DFT results

Pt5Zr2Sc2Li2 (I4/mmm) by r2SCAN, from the optical spectrum -> plasma frequency of the conduction electrons 4.59 eV
SrN2 (I4/mmm) by r2SCAN, from the optical spectrum -> plasma frequency of the conduction electrons 5.12 eV
BeWB (P6_3/mmc), wavelength: 633, thickness: 10 by PBEsol, from the optical spectrum -> plasma frequency of the conduction electrons 6.64 eV
InSr2 (I4/mmm) by r2SCAN, from the optical spectrum -> plasma frequency of the conduction electrons 4.03 eV
AlZn3Mg2 (P6_3/mmc) by r2SCAN, from the optical spectrum -> plasma frequency of the conduction electrons 5.89 eV